Computed values

Q: What does the Bethe-Salpeter equation (on r2SCAN's bands) give for Cs2TlRhF6 (Fm-3m)?
A: The BSE-calculated electron–hole binding energy of the lowest-lying spin-singlet exciton is 3.468 eV and the singlet–triplet energy gap ΔE_ST is 583.2 meV.

Q: What does the Bethe-Salpeter equation (on r2SCAN's bands) give for K3Co(OH)6 (R-3c)?
A: The BSE-calculated electron–hole binding energy of the lowest-lying spin-singlet exciton is 3.799 eV, the splitting between the lowest singlet and the lowest bright exciton is 2852 meV, the offset above S_1 of the lowest singlet exciton that is not optically dark is 2852 meV, the total oscillator strength of the first bright excitonic transition is 0.14 per nm³, the oscillator strength of the first bright exciton along its strongest polarization direction is 0.4 per nm³ and the singlet–triplet energy gap ΔE_ST is 745.1 meV.

Q: What does the Bethe-Salpeter equation (on r2SCAN's bands) give for brannerite-type MgV2O6 (C2/m)?
A: The BSE-calculated electron–hole binding energy of the lowest-lying spin-singlet exciton is 0.943 eV, the total oscillator strength of the first bright excitonic transition is 0.29 per nm³, the oscillator strength of the first bright exciton along its strongest polarization direction is 0.9 per nm³ and the singlet–triplet energy gap ΔE_ST is 400.8 meV.

Task: estimate the the Bethe-Salpeter equation (on r2SCAN's bands) result for K3Na5Ti4O12 (P1) (gap: G0W0).
Answer: BSE-calculated electron–hole binding energy of the lowest-lying spin-singlet exciton 1.904 eV, splitting between the lowest singlet and the lowest bright exciton 112 meV, offset above S_1 of the lowest singlet exciton that is not optically dark 0.000 meV, total oscillator strength of the first bright excitonic transition 0.11 per nm³, oscillator strength of the first bright exciton along its strongest polarization direction 0.3 per nm³ and singlet–triplet energy gap ΔE_ST 72.2 meV

Q: What does the Bethe-Salpeter equation (on r2SCAN's bands) give for Ga2ZrCl6 (Fm-3m)?
A: The BSE-calculated electron–hole binding energy of the lowest-lying spin-singlet exciton is 1.077 eV, the splitting between the lowest singlet and the lowest bright exciton is 305 meV, the total oscillator strength of the first bright excitonic transition is 2.29 per nm³ and the singlet–triplet energy gap ΔE_ST is 168.0 meV.

Task: estimate the the Bethe-Salpeter equation (on r2SCAN's bands) result for Na3VOS3 (R3m) (gap: G0W0).
Answer: BSE-calculated electron–hole binding energy of the lowest-lying spin-singlet exciton 0.485 eV, energy of the first bright exciton relative to the lowest singlet 0.000 meV, total oscillator strength of the first bright excitonic transition 0.85 per nm³, oscillator strength of the first bright exciton along its strongest polarization direction 1.3 per nm³ and singlet–triplet energy gap ΔE_ST 184.5 meV

Task: estimate the the Bethe-Salpeter equation (on r2SCAN's bands) result for strontium niobium oxynitride (I4cm).
Answer: BSE-calculated electron–hole binding energy of the lowest-lying spin-singlet exciton 0.200 eV

Task: estimate the the Bethe-Salpeter equation (on r2SCAN's bands) result for RbKCeTeO6 (R3).
Answer: BSE-calculated electron–hole binding energy of the lowest-lying spin-singlet exciton 1.739 eV, splitting between the lowest singlet and the lowest bright exciton 307 meV, total oscillator strength of the first bright excitonic transition 0.20 per nm³ and singlet–triplet energy gap ΔE_ST 263.7 meV

Q: What does the Bethe-Salpeter equation (on r2SCAN's bands) give for KAlH2F2 (P4/mbm)?
A: The BSE-calculated electron–hole binding energy of the lowest-lying spin-singlet exciton is 1.040 eV and the singlet–triplet energy gap ΔE_ST is 484.7 meV.

Q: What does the Bethe-Salpeter equation (on r2SCAN's bands) give for α-NaOH (Cmcm)?
A: The BSE-calculated electron–hole binding energy of the lowest-lying spin-singlet exciton is 1.368 eV, the splitting between the lowest singlet and the lowest bright exciton is 0.000 meV, the total oscillator strength of the first bright excitonic transition is 1.69 per nm³, the oscillator strength of the first bright exciton along its strongest polarization direction is 5.1 per nm³ and the singlet–triplet energy gap ΔE_ST is 244.6 meV.

Task: estimate the the Bethe-Salpeter equation (on r2SCAN's bands) result for Mg3CdTa2O9 (P3c1) (gap: G0W0).
Answer: BSE-calculated electron–hole binding energy of the lowest-lying spin-singlet exciton 0.548 eV, splitting between the lowest singlet and the lowest bright exciton 0.000 meV, offset above S_1 of the lowest singlet exciton that is not optically dark 0.000 meV, total oscillator strength of the first bright excitonic transition 0.67 per nm³, oscillator strength of the first bright exciton along its strongest polarization direction 1.0 per nm³ and singlet–triplet energy gap ΔE_ST 142.9 meV

Q: What does the Bethe-Salpeter equation (on r2SCAN's bands) give for Li3CuO3 (P42/mnm)?
A: The BSE-calculated electron–hole binding energy of the lowest-lying spin-singlet exciton is 1.633 eV, the splitting between the lowest singlet and the lowest bright exciton is 551 meV, the offset above S_1 of the lowest singlet exciton that is not optically dark is 51 meV, the total oscillator strength of the first bright excitonic transition is 0.31 per nm³, the oscillator strength of the first bright exciton along its strongest polarization direction is 0.5 per nm³ and the singlet–triplet energy gap ΔE_ST is 601.9 meV.